Computed values

DFT-r2SCAN predicts that Sr2AuRhO6 (#12) (remark: has imaginary modes; may be too low, without LO-TO splitting) has a maximum phonon wavenumber of 699 cm-1.

DFT-r2SCAN predicts that Ba2CaRhO6 (#225) has a quadrupole asymmetry parameter for rhodium of 0.00, a principal component of the electric field gradient at the oxygen site of 6.76 ×10²¹ V/m², a quadrupole asymmetry parameter for oxygen of 0.00, a modulus of the oxygen nuclear quadrupole coupling e²Qq/h of 4.18 MHz and a highest-frequency O NQR line of 1.25 MHz.